{"compound": "Na₂Mg₂FeH₈", "space_group": "Pbam", "method": "hybrid DFT (HSE06)", "theoretical smallest direct band-gap energy E_g,dir [eV]": 4.03, "bandgap calculated with spin–orbit coupling (SOC) [eV]": 4.02}
{"compound": "Zn₄Si₂O₇(OH)₂·H₂O", "space_group": "Imm2", "method": "hybrid DFT (HSE06)", "theoretical smallest direct band-gap energy E_g,dir [eV]": 5.47}
{"compound": "SrRuO₄", "space_group": "P2/c", "method": "hybrid DFT (HSE06)", "theoretical smallest direct band-gap energy E_g,dir [eV]": 2.07, "bandgap calculated with spin–orbit coupling (SOC) [eV]": 2.06}
{"compound": "IrSiTe", "space_group": "P2₁/c", "method": "r2SCANh", "theoretical smallest direct band-gap energy E_g,dir [eV]": 1.83, "bandgap calculated with spin–orbit coupling (SOC) [eV]": 1.60, "volumetric mass density [g/cm³]": 10.01, "ΔE vs. competing phases [meV per atom]": -38}
{"compound": "C₄H₁₄Br₄N₂Pd", "space_group": "P2₁/c", "method": "hybrid DFT (HSE06)", "theoretical smallest direct band-gap energy E_g,dir [eV]": 2.34, "bandgap calculated with spin–orbit coupling (SOC) [eV]": 2.29}
{"compound": "LaAlS3", "space_group": "Pna21", "method": "hybrid DFT (HSE06)", "theoretical smallest direct band-gap energy E_g,dir [eV]": 3.49, "bandgap calculated with spin–orbit coupling (SOC) [eV]": 3.42}
{"compound": "BSF", "space_group": "P2₁/m", "method": "hybrid DFT (HSE06)", "theoretical smallest direct band-gap energy E_g,dir [eV]": 4.18, "bandgap calculated with spin–orbit coupling (SOC) [eV]": 4.08}
{"compound": "InGa2CrSe6", "space_group": "C2/c", "method": "hybrid DFT (HSE06)", "theoretical smallest direct band-gap energy E_g,dir [eV]": 1.23}
{"compound": "Fr₄CmO₄", "space_group": "C2/m", "method": "hybrid DFT (HSE06)", "theoretical smallest direct band-gap energy E_g,dir [eV]": 1.93, "bandgap calculated with spin–orbit coupling (SOC) [eV]": 1.79}
{"compound": "CsTaPS6", "space_group": "P21/c", "method": "hybrid DFT (HSE06)", "theoretical smallest direct band-gap energy E_g,dir [eV]": 2.59, "bandgap calculated with spin–orbit coupling (SOC) [eV]": 2.53, "theoretical min. direct gap (incl. SOC) [eV]": 2.57}
{"compound": "Al₃BC₃", "space_group": "P6₃cm", "method": "hybrid DFT (HSE06)", "theoretical smallest direct band-gap energy E_g,dir [eV]": 3.12, "bandgap calculated with spin–orbit coupling (SOC) [eV]": 2.58}
{"compound": "SiTe", "space_group": "Pnma", "method": "hybrid DFT (HSE06)", "theoretical smallest direct band-gap energy E_g,dir [eV]": 0.35}
{"compound": "Al₄As₂O₉", "space_group": "Pbam", "method": "hybrid DFT (HSE06)", "theoretical smallest direct band-gap energy E_g,dir [eV]": 5.30, "bandgap calculated with spin–orbit coupling (SOC) [eV]": 5.23}
{"compound": "NbF₅", "space_group": "C2/m", "method": "r2SCAN+D4", "theoretical smallest direct band-gap energy E_g,dir [eV]": 5.56}
{"compound": "MoSeS", "space_group": "P-3m1", "method": "r2SCAN+rVV10", "theoretical smallest direct band-gap energy E_g,dir [eV]": 1.65}
{"compound": "CH₇F₅N₆O₂S", "space_group": "P-1", "method": "hybrid DFT (HSE06)", "theoretical smallest direct band-gap energy E_g,dir [eV]": 5.12, "bandgap calculated with spin–orbit coupling (SOC) [eV]": 5.12}
{"compound": "SnOF₂", "space_group": "P2₁", "method": "hybrid DFT (HSE06)", "theoretical smallest direct band-gap energy E_g,dir [eV]": 3.24, "bandgap calculated with spin–orbit coupling (SOC) [eV]": 3.15, "theoretical min. direct gap (incl. SOC) [eV]": 3.24}
{"compound": "Sr₂BiAuO₆", "space_group": "C2/m", "method": "hybrid DFT (HSE06)", "theoretical smallest direct band-gap energy E_g,dir [eV]": 3.08, "bandgap calculated with spin–orbit coupling (SOC) [eV]": 2.90, "theoretical min. direct gap (incl. SOC) [eV]": 3.07}
{"compound": "SrYSi4N7", "space_group": "P63mc", "method": "hybrid DFT (HSE06)", "theoretical smallest direct band-gap energy E_g,dir [eV]": 4.35}
{"compound": "AgAlSeS", "space_group": "I2₁2₁2₁", "method": "GW (G0W0 from r2SCAN)", "theoretical smallest direct band-gap energy E_g,dir [eV]": 3.04, "renormalisation factor Z at the valence-band maximum": 0.77, "quasiparticle renormalization factor Z at the CBM": 0.81, "bandgap calculated with spin–orbit coupling (SOC) [eV]": 2.96, "theoretical min. direct gap (incl. SOC) [eV]": 3.02}
{"compound": "C₁₀H₈N₁₄O₁₀", "space_group": "P-1", "method": "hybrid DFT (HSE06)", "theoretical smallest direct band-gap energy E_g,dir [eV]": 3.38, "bandgap calculated with spin–orbit coupling (SOC) [eV]": 3.37}
{"compound": "AsTeS2", "space_group": "P1", "method": "hybrid DFT (HSE06)", "theoretical smallest direct band-gap energy E_g,dir [eV]": 1.59}
{"compound": "CrPaTiO₆", "space_group": "P-31c", "method": "hybrid DFT (HSE06)", "theoretical smallest direct band-gap energy E_g,dir [eV]": 3.31, "bandgap calculated with spin–orbit coupling (SOC) [eV]": 3.15}
{"compound": "Sr₂GaGeP", "space_group": "P2₁/m", "method": "hybrid DFT (HSE06)", "theoretical smallest direct band-gap energy E_g,dir [eV]": 0.91}